DFT results

C10H13N3O6 (P1); r2SCAN+rVV10; heat of formation -0.5 eV per atom
rhenium(III) chloride (R-3m, #166); r2SCAN+rVV10, corrected for spin-orbit coupling; heat of formation -0.9 eV per atom; vs lab value: formation enthalpy = -264 kJ/mol (298 K)